Computed values

With r²SCAN+rVV10, we obtain for monoclinic Cd3Tl2Sb3 (C2/m, No. 12) a single-crystal elastic constant C44 of 21.5 GPa, a single-crystal elastic constant C55 of 7.3 GPa, a single-crystal elastic constant C66 of 19.4 GPa, a single-crystal elastic constant C15 of -1.5 GPa, a single-crystal elastic constant C25 of 3.0 GPa and a single-crystal elastic constant C35 of 0.1 GPa.

Calculations on C20H28Ag2N4O10S2 (P-1) with r²SCAN+rVV10 yield a single-crystal elastic constant C44 of 7.1 GPa, a single-crystal elastic constant C55 of 3.7 GPa, a single-crystal elastic constant C66 of 7.5 GPa, a single-crystal elastic constant C14 of 1.8 GPa, a single-crystal elastic constant C15 of 0.6 GPa and a single-crystal elastic constant C16 of -2.0 GPa.